InLaCa₂S₄ in P2/m, biaxial ε∥ = -2.4%, (001) plane by PBEsol => mean atomic volume 23.9 Å³/atom
BaSrTh2V4O12 in Pm by r²SCAN+U => mass per unit volume 7.32 g/cc, energy relative to the most stable decomposition products 18 meV per atom